Simulation summary

K₂BO₂(OH) (Pnma) / r2SCAN meta-GGA / average Bader volume per K atom: 19.7 Å³ / average Bader volume per H atom: 1.4 Å³ / average Bader volume per B atom: 1.9 Å³ / average Bader volume per O atom: 18.4 Å³
La₂RhGa₄Sn₂ (I4/mmm) / r2SCAN meta-GGA / average Bader volume per La atom: 22.9 Å³ / average Bader volume per Rh atom: 20.9 Å³ / average Bader volume per Ga atom: 20.1 Å³ / average Bader volume per Sn atom: 25.2 Å³
Ra₂Ge (Pnma) / r2SCAN meta-GGA / average Bader volume per Ra atom: 38.5 Å³ / average Bader volume per Ge atom: 52.4 Å³
Pb2VO(PO4)2 (P21/c) / r²SCAN+U / average Bader volume per Pb atom: 23.0 Å³ / average Bader volume per V atom: 7.4 Å³ / average Bader volume per P atom: 2.8 Å³ / average Bader volume per O atom: 14.9 Å³
Sr₃Pd₃Sn (Cmcm) / r2SCAN meta-GGA / average Bader volume per Sr atom: 20.8 Å³ / average Bader volume per Pd atom: 30.0 Å³ / average Bader volume per Sn atom: 32.2 Å³
Mg₃Zr₃N (Fd-3m) / r2SCAN meta-GGA / average Bader volume per Mg atom: 9.5 Å³ / average Bader volume per Zr atom: 26.6 Å³ / average Bader volume per N atom: 13.9 Å³
Mg₂Pd₉Au (P4/mmm) / r2SCAN meta-GGA / average Bader volume per Mg atom: 5.3 Å³ / average Bader volume per Pd atom: 17.3 Å³ / average Bader volume per Au atom: 17.2 Å³
MgMnCu₄Al₂ (I4₁/amd) / r2SCAN meta-GGA / average Bader volume per Mg atom: 5.2 Å³ / average Bader volume per Mn atom: 11.7 Å³ / average Bader volume per Cu atom: 17.6 Å³ / average Bader volume per Al atom: 9.8 Å³
Cu2Au3Ga (Cmmm) / r2SCAN meta-GGA / average Bader volume per Cu atom: 11.1 Å³ / average Bader volume per Au atom: 18.9 Å³ / average Bader volume per Ga atom: 12.0 Å³
FeAlO₃ (Pna2₁) / r²SCAN+U / average Bader volume per Fe atom: 7.7 Å³ / average Bader volume per Al atom: 3.4 Å³ / average Bader volume per O atom: 12.8 Å³
La₂YMg (P4mm) / r2SCAN meta-GGA / average Bader volume per La atom: 36.2 Å³ / average Bader volume per Y atom: 29.5 Å³ / average Bader volume per Mg atom: 31.8 Å³
Na₂MgSn₂Se₆ (C2/m) / r²SCAN+rVV10 / average Bader volume per Na atom: 9.7 Å³ / average Bader volume per Mg atom: 6.1 Å³ / average Bader volume per Sn atom: 16.4 Å³ / average Bader volume per Se atom: 35.9 Å³
La₄Ag₂In₅ (P2/m) / r2SCAN meta-GGA / average Bader volume per La atom: 24.9 Å³ / average Bader volume per Ag atom: 25.8 Å³ / average Bader volume per In atom: 31.4 Å³
Na₂PuBr₅ (Cmcm) / r²SCAN+U / average Bader volume per Na atom: 10.2 Å³ / average Bader volume per Pu atom: 22.1 Å³ / average Bader volume per Br atom: 43.8 Å³
Sc₅As₂ (C2/c) / r2SCAN meta-GGA / average Bader volume per Sc atom: 17.3 Å³ / average Bader volume per As atom: 31.7 Å³
PtAu (Cmmm) / r2SCAN meta-GGA / average Bader volume per Pt atom: 16.7 Å³ / average Bader volume per Au atom: 16.3 Å³
bismuth indate (Pcca) / r2SCAN meta-GGA / average Bader volume per Bi atom: 20.1 Å³ / average Bader volume per In atom: 13.7 Å³ / average Bader volume per O atom: 14.8 Å³
YTi₂CoIr (I4mm) / r2SCAN meta-GGA / average Bader volume per Y atom: 15.7 Å³ / average Bader volume per Ti atom: 11.4 Å³ / average Bader volume per Co atom: 21.8 Å³ / average Bader volume per Ir atom: 29.1 Å³
SrCu₂O₃ (Cmmm) / r2SCAN meta-GGA / average Bader volume per Sr atom: 15.8 Å³ / average Bader volume per Cu atom: 12.2 Å³ / average Bader volume per O atom: 13.0 Å³
Ca5Sn2Sb (I4/mcm) / r2SCAN meta-GGA / average Bader volume per Ca atom: 17.1 Å³ / average Bader volume per Sn atom: 48.0 Å³ / average Bader volume per Sb atom: 60.3 Å³
LiTl₂AgSe₄ (I-4) / r²SCAN+rVV10 / average Bader volume per Li atom: 3.8 Å³ / average Bader volume per Tl atom: 26.5 Å³ / average Bader volume per Ag atom: 24.0 Å³ / average Bader volume per Se atom: 35.3 Å³
Ca2Pd3Ge4Si (P-4m2) / r2SCAN meta-GGA / average Bader volume per Ca atom: 13.6 Å³ / average Bader volume per Pd atom: 21.3 Å³ / average Bader volume per Ge atom: 19.0 Å³ / average Bader volume per Si atom: 18.1 Å³
CsAuBr₂ (R-3m) / r²SCAN+rVV10 / average Bader volume per Cs atom: 39.5 Å³ / average Bader volume per Au atom: 37.1 Å³ / average Bader volume per Br atom: 40.5 Å³
Sc₃Pd₂Al₇ (R-3m) / r2SCAN meta-GGA / average Bader volume per Sc atom: 12.7 Å³ / average Bader volume per Pd atom: 27.5 Å³ / average Bader volume per Al atom: 16.3 Å³